r²SCAN gives H in an interstitial position (H_i) in Ti4TaC4 in No. 87 a Δμ_tot of the cell upon incorporation of a single H atom of 0.00 μ_B.